PET-OMAD-S (machine-learned potential) run on Sn3Ge7 (No. 160) finished: volume of the unit cell (hexagonal axes) = 787.1 Å³, number of atoms in the cell = 30
r2SCAN run on LaPtAu (No. 51) finished: volume of the unit cell (18 atoms) = 410.6 Å³
LDA run on cobalt monoboride (No. 62) finished: volume of the unit cell = 58.64 Å³, number of formula units Z = 4, volume per atom = 7.330 Å³
r²SCAN+rVV10 run on ZrPt (Pmma) finished: volume of the unit cell = 71.96 Å³, number of atoms in the cell = 4, volume per atom = 17.99 Å³